First-principles data

tetragonal K1 Mn1 Sb1 in P4/nmm; r2SCAN+rVV10; mean electron effective mass: 1.35 electron masses
tetragonal ordered Sc₀.₇₅Al₀.₂₅N in I4/mmm, -1% biaxial strain parallel to (001); LAK (remark: doubtful); mean electron effective mass: 0.29 electron masses
CaF2 in Fm-3m, -3% biaxial strain in the (001) plane; r2SCAN+rVV10; mean electron effective mass: 0.57 electron masses
trigonal potassium tellurite (K₂TeO₃) in P3̄; r2SCAN+rVV10, without spin-orbit coupling; mean electron effective mass: 1.24 electron masses
RbKTe in F-43m; rSCAN; mean electron effective mass: 0.31 electron masses
BaSrSnO4 in I4mm, carriers: electrons; HSE06 with spin-orbit coupling where it matters; mean electron effective mass: 0.37 electron masses
tetragonal Al3 P2 Sb1 in I4̄m2; DFT-PBE (remark: doubtful); mean electron effective mass: 0.35 electron masses
alpha-boron, -3% biaxial strain parallel to (0001); optB86b-vdW (remark: doubtful); mean electron effective mass: 0.99 electron masses [lab value: unstrained B (β-rhombohedral, R-3m): electron mass = 4.5 m_e]